Simulation summary

* cubic HfB₁₂ (110)/rhombohedral RbNdS₂ (10-14): r2SCAN+rVV10 (remark: this method failed a lab check: work of separation) work of interfacial separation 1.26 J/m2
* Ti₆MnTe₂ in P-62m, hexagonal: DFT-r2SCAN electronic density of states at the Fermi level N(EF) 0.68 per eV per atom
* NaTi2Ta2N5 in C2/m: DFT-r2SCAN ρ 9.04 g/cc, energy above the convex hull of competing phases 98 meV/atom, cohesive energy 6.41 eV/atom, density of states at the Fermi level 0.28 per eV per atom
* SnSi₅C₆ in P-4m2, tetragonal: SCAN (remark: doubtful) harmonic mean of the directional hole effective masses 0.559 m_e
* Gd₂Si₂O₇ in C2/m, monoclinic, 300 K: DFT-r2SCAN phonon frequency at which cumulative κ_lat reaches 50% of the total 60 cm^-1, phonon frequency at which cumulative κ_lat reaches 90% of the total 199 cm^-1
* Sc₅Ag₄Ga in P4/mmm, tetragonal: DFT-r2SCAN plasma frequency ωp 4.13 eV, root-mean-square Fermi velocity 4.35 ×10⁵ m/s, interconnect figure of merit ρλ 13.3 ×10⁻¹⁶ Ω m², minimum plasma energy ħω_p 3.15 eV, largest intraband plasma frequency 4.54 eV, resistivity scaling figure of merit ρλ for the best axis 11.5 ×10⁻¹⁶ Ω m²
* CuBSi4N4 in P-43m: DFT-PBEsol frequency of the lowest Γ-point optical mode (negative values denote imaginary frequencies) -95.36 cm^-1
* V₂Se in C2/m, monoclinic: DFT-r2SCAN electronic density of states at the Fermi level N(EF) 0.50 per eV per atom
* C14H13NO2 in P-1: r2SCAN+rVV10 bulk modulus B0 11 GPa
* Mn₂ZrGe₄O₁₂ in P4/nbm, tetragonal, 300 K: r2SCAN+U lattice contribution to the thermal conductivity 4.0 W/m-K, isotope-pure lattice thermal conductivity (LTC) 4.1 W/m-K, lattice thermal conductivity at a grain size of 100 nm 2.8 W/m-K, phonon thermal diffusivity 1.6 mm²/s, CV 2.53 MJ/(m³ K), anharmonic linewidth/frequency (heat-capacity-weighted, %) 2.2
* CaZrV₂O₈ in I-4m2, tetragonal: DFT-r2SCAN cell volume per atom 13 Å³ per atom
* cubic CdTe (100)/cubic PbTe (100): r2SCAN+rVV10 work of interfacial separation 0.561 J/m2, minimum interfacial distance 3.14 Å, interface dipole barrier 0.477 eV
* HfVN2 in I41/amd: DFT-r2SCAN (remark: not the ground state) formation energy per atom -1.6 eV/atom
* LaSe₂ in P2₁/c, monoclinic: r2SCAN + spin-orbit coupling (remark: The undoped crystal's own electrons and holes change the coefficient by 10 μV/K or more up to 10¹⁸ per cm³ at 600 K and up to 10¹⁹ at 900 K, and the second set's often at heavier doping and lower temperature too. Those values hang on the gap, and on giving electrons and holes the same relaxation time. r2SCAN usually makes a gap too narrow. HSE06 gives these bands a gap of 0.66 eV) S (undoped, highest-σ direction, 300 K) 521 μV K⁻¹, S (undoped, highest-σ direction, 600 K) 339 μV K⁻¹, S (undoped, highest-σ direction, 900 K) 266 μV K⁻¹, Seebeck coefficient S of the undoped material at 300 K along the axis of second-highest conductivity 225 μV K⁻¹, Seebeck coefficient S of the undoped material at 600 K along the axis of second-highest conductivity 173 μV K⁻¹, Seebeck coefficient S of the undoped material at 900 K along the axis of second-highest conductivity 146 μV K⁻¹
* FrK₃Br₄ in Cmmm, orthorhombic, constrained to the FrRb₃Br₄ lattice: DFT-HSE06 theoretical band gap 5.0 eV
* Co₂Sn₃Te₃ in R-3, rhombohedral: DFT-r2SCAN shear modulus G 55 GPa, Young's modulus of elasticity 133 GPa
* SrNiIn₂ in Cmcm, orthorhombic: DFT-r2SCAN worst-axis ρ0λ 30.1 ×10⁻¹⁶ Ω m²
* Zr₆AgAs₂ in P-62m, hexagonal: DFT-r2SCAN unscreened Drude plasma frequency ħω_p 3.08 eV, smallest eigenvalue of the unscreened plasma frequency tensor 2.19 eV, lowest plasmon energy 17.09 eV, total solar absorptance of an opaque surface 44 %, visible light transmission (VLT) through a 10 nm film 22 %, width of the photon-energy range with hyperbolic dispersion 0.00 eV
* HfZrNiS₄ in Cm, monoclinic, biaxially strained by +2% in the (001) plane, cell otherwise fixed: HLE16 theoretical band gap 0.3 eV
* Rb3KAg2As2 in Pm: r2SCAN+rVV10 convex hull distance ΔE_hull 3 meV/atom, cohesive energy 2.45 eV/atom, ρ 4.38 g/cc
* SrMn(PO₄)₂ in C2/m, monoclinic: DFT-HSE06 theoretical direct gap Eg^dir 3.33 eV
* BaCa(OH)2Cl2 in P3m1: DFT-r2SCAN convex hull distance ΔE_hull 74 meV/atom, cohesive energy 4.43 eV/atom, ρ 3.12 g/cc
* HgCd₂O₂Cl₂ in C2/m, monoclinic: DFT-r2SCAN Vzz(Cl) 3.65 ×10²¹ V/m², ηQ(Cl) 0.78, size of the Cl NMR quadrupolar coupling CQ 7.22 MHz, highest-frequency Cl NQR line 3.96 MHz
* Ni₆IrZn in P4/mmm, tetragonal: DFT-r2SCAN lightness in the CIE L*a*b* color space 86, CIE 1976 a* coordinate 0.00, b* 4, colour coordinate C* (CIELAB) 4
* SrV4O10 in P-1, (01-1) surface, ending in O (out of VO) over V (out of VO) and O: r2SCAN+U displacement of surface oxygen atoms away from the middle of the slab -0.04 Å
* HfTe5 in P21/m: HSE06 with spin-orbit coupling HSE06 band gap including spin–orbit coupling 0.00 eV, topological bandgap Eg,topo (HSE06) 0.00 eV
* Pd5Pt4Au in P4/mmm: DFT-r2SCAN worst-axis ρ0λ 11.7 ×10⁻¹⁶ Ω m², spin polarisation of the current 10 %
* ordered Mg₀.₅Cd₀.₅SiP₂ in I-4, tetragonal, -2.4% biaxial strain parallel to (001): DFT-HSE06 lattice strain perpendicular to the (001) planes 3.036 %
* (VₓAl₁₋ₓ)₂O₃ (x = 0.375) in C2/c, monoclinic, randomly mixed alloy: r2SCAN+U E_mix 35.4 meV/atom, alloy interaction parameter 0.378 eV per shared site, ρ 4.36 g/cc, relative volume of mixing ΔV_mix/V_Vegard 0.6 %
* LiAgPa₂S₆ in R3, rhombohedral: DFT-r2SCAN theoretical band gap 1.4 eV
* Sc₆SnS₃ in P2₁/m, monoclinic: DFT-r2SCAN maximum spin moment within an atomic sphere 0.24 Bohr magnetons
* CaAcAgTe₃ in P2₁/m, monoclinic, Sr_{Ag}: r2SCAN+rVV10 with HSE06 band edges (0/+) charge transition level above the VBM 1.45 eV, (0/+) charge transition level below the CBM 0.03 eV